Simulation summary

| Crystal | Space group | System | Method | Remark | Result |
|---|---|---|---|---|---|
| Cu4RhTi | F-43m, #216 | - | HSE06 | doubtful: the average over energy may be far from the value at the Fermi level itself, and can even change the other way | density of states within about 0.4 eV of the Fermi energy 0.512 states/eV per atom |
| La6AsP2Sb3 | C2/m, #12 | - | r2SCAN | - | density of states within about 0.4 eV of the Fermi energy 0.136 states/eV per atom; highest Γ-point phonon frequency of the simulation cell 214.0 cm^-1; energy of mixing ΔE_mix (reference states: La2AsSb and La2PSb, both in space group R-3m) 0.973 meV atom⁻¹ |
| Au3Ag3Ga | P63/m | Pb substituting for Ga, 1 in 4 | BEEF-vdW | - | density of states within about 0.4 eV of the Fermi energy 0.297 states/eV per atom |
| GaIrSrO6 | P312, #149 | Zn_Ga, 1/6 substitution | r²SCAN+SOC | - | density of states within about 0.4 eV of the Fermi energy 0.512 states/eV per atom |
| Al6Ga2N5P3 | Cm, #8 | Sn_P (site 1 of 3), 1/9 substitution | PBEsol | - | density of states within about 0.4 eV of the Fermi energy 0.178 states/eV per atom |
| Ti3ZrB2 | P-1, #2 | - | HISS | - | density of states within about 0.4 eV of the Fermi energy 0.401 states/eV per atom |
| Al3Au4La2Si | P-4m2, #115 | Pd_Au (site 1 of 3), 1/16 substitution | HLE17 | - | density of states within about 0.4 eV of the Fermi energy 0.984 states/eV per atom |
| Zn3Sn2CaO6 | P4mm, #99 | - | rev-vdW-DF2 | - | density of states within about 0.4 eV of the Fermi energy 0.045 states/eV per atom |